Computed values

Compound & Space group & Case & Functional & Result \\
\hline
Ca1 Fe1 La1 O6 W1 & #1 & - & r2SCAN+U and HSE06 & frequency ω of the strongest infrared-active mode 585 cm⁻¹; intensity of the strongest IR band 1098 km/mol; total infrared intensity 10044 km/mol; maximum polar-mode LO frequency ω$_{LO}$ 765 cm⁻¹ \\
RhGa4 & P-421c & - & BLYP & calculated bandgap energy 0.00 eV \\
As2 Ca2 Mn1 & #72 & at a temperature of 300 K & r²SCAN & cubic anharmonic force as a percentage of the harmonic force at classical thermal displacements 19; 4ph percentage of the scattering rate of heat-carrying modes 7; coherences' conductivity κ$_{C}$ as a percentage of total lattice thermal conductivity 5 \\
ordered CaIn$_{0.5}$Ga$_{0.5}$N & #99 & under 3 GPa pressure & PET-OMat-S (machine-learned potential) & lowest optical-branch frequency at the BZ center (negative for an imaginary mode) 110.3 cm⁻¹ \\